BaAg8Se6 (R-3)
functional: r2SCAN+rVV10
field gradient Vzz (Ba): -4.46 ×10²¹ V/m²
field gradient's asymmetry (Ba): 0.00
quadrupole coupling size (Ba): 25.4 MHz
highest NQR line (Ba): 12.7 MHz
field gradient Vzz (Se): -12.9 ×10²¹ V/m²
field gradient's asymmetry (Se): 0.34

ordered Ga0.25Al0.75N (P-43m, No. 215), +1.5% biaxial strain in the (001) plane
functional: LAK
energy relative to the unstrained cell: 4.328 meV/atom
mean in-plane stress, positive in tension: 4.345 GPa

NaSr7Ru2O12 (R32, No. 155)
functional: DFT-r2SCAN
shear modulus: 55 GPa
Young's modulus: 141 GPa

Ba2Au6ZnGa (R-3m)
functional: DFT-r2SCAN
mean Bader charge (Ba): 1.41 e
mean Bader charge (Au): -0.66 e
mean Bader charge (Zn): 0.49 e
mean Bader charge (Ga): 0.66 e

Pd9Au2Bi (P4/mmm)
functional: DFT-r2SCAN
shear modulus: 40.4 GPa
Young's modulus: 112 GPa
Poisson ratio: 0.39
density: 13.4 g/cm³
hydrostatic bulk modulus: 165 GPa
universal anisotropy index: 1.5

Sr2SnN2 (Cmce, No. 64), at 300 K
functional: DFT-r2SCAN
median free path (heat carriers): 38 nm
median speed (heat carriers): 2.6 km/s
median lifetime (heat carriers): 14 ps

magnesium germanium nitride (MgGeN2) (R3m, No. 160), +0.5% uniaxial strain along [0001]
functional: DFT-r2SCAN
lowest optical phonon at the zone centre (negative if imaginary): 162.1 cm⁻¹
mean lattice thermal conductivity at 300 K: 54.41 W/(m K)
lattice thermal conductivity across the c axis at 300 K: 61.71 W/(m K)
lattice thermal conductivity along the c axis at 300 K: 39.80 W/(m K)
mean lattice thermal conductivity at 300 K with a single isotope of each element: 61.84 W/(m K)

TaW4Ti (Cmm2, No. 35)
functional: DFT-r2SCAN
volume: 16 Å³/atom

KSb0.25Nb0.75O3/lead titanate, coherently strained to (001)-oriented PbTiO3
functional: a dielectric-dependent hybrid+SOC
remark: this method failed a lab check: barrier for electrons
electron barrier from the first layer into the second: 0.486 eV

Li2Al(CO3)(PO4) (P2_1/m, No. 11)
functional: DFT-r2SCAN
electron mass (along b): 14 m_e
electron mass (at 10° from the normal to the bc plane): 24 m_e
electron mass (at 10° from c): 43 m_e

BiIn2Te4 (P4/nnc, No. 126), at 300 K
functional: r2SCAN+rVV10
lattice thermal conductivity (a): 1.1 W/(m K)
lattice thermal conductivity (b): 1.1 W/(m K)
lattice thermal conductivity (c): 2.0 W/(m K)

CaAg2S2 (P-3m1, No. 164)
functional: DFT-r2SCAN
rms displacement along one axis at 0 K (Ag): 0.052 Å
rms displacement along one axis at 0 K (Ca): 0.053 Å
rms displacement along one axis at 0 K (S): 0.053 Å